compound & space group & theory & result \\
\hline
Ir$_6$SnGe & P4$_2$/mcm & r2SCAN meta-GGA & unit cell volume 241.0 Å³; number of formula units Z 2; volume per atom 15.06 Å³ \\
ScInO$_3$ & R3c & SevenNet-l3i5+D3(BJ) (machine-learned potential) & unit cell volume (hexagonal axes, Z = 6) 371.1 Å³ \\
CuCrS$_2$ & R3m & r2SCAN meta-GGA & unit cell volume (hexagonal axes, 12 atoms) 196.1 Å³; volume per atom 16.34 Å³ \\
LaZnPO & P4/nmm & r2SCAN meta-GGA & unit cell volume 145.0 Å³; number of atoms in the cell 8 \\